Computed values

crystal, symmetry, theory, result
SrTcTeO₆, P312, DFT-r2SCAN, magnetic moment 0.00 μB/formula unit
orthorhombic PdS2, Pbca, r2SCAN+rVV10, net magnetic moment 0.00 μB/formula unit